DFT-PBEsol run on SnBeLi₂ in F-43m, #216 finished: unit cell volume (16 atoms) = 233.9 Å³, volume per atom = 14.62 Å³
DFT (r2SCAN) run on Al₂Ni in Immm, #71 finished: unit cell volume = 85.57 Å³, number of atoms in the cell = 6
DFT-PBEsol run on epsilon-CoSi finished: unit cell volume = 84.38 Å³, number of atoms in the cell = 8, volume per atom = 10.55 Å³
MACE-MPA-0 (machine-learned potential) run on Ag₆Ti₂HfMg₃ in Cmmm, #65 (remark: doubtful: it relaxed to a cell whose proportions differ from the given one's by over 8%) finished: unit cell volume (Z = 2) = 440.5 Å³